rVV10 gives ZnPSe3 (R-3) a hole eff. mass (directional harmonic avg.) of 0.680 mₑ, a VRH shear modulus G of 15.19 GPa, a Young's modulus (Voigt–Reuss–Hill average) of 39.37 GPa, a second-order elastic constant C11 of 88.60 GPa, a second-order elastic constant C12 of 36.64 GPa and a second-order elastic constant C13 of 11.21 GPa.